molybdenum phosphide (Mo$_2$P$_3$) (P$\bar{6}$m2, no. 187) / r2SCAN meta-GGA / dip position in the reflection spectrum 530 nm / reflectance R(λ$_{dip}$) 41 %
Cr$_5$Al intermetallic (Cmmm, no. 65) / r2SCAN meta-GGA / dip position in the reflection spectrum 520 nm / reflectance R(λ$_{dip}$) 48 %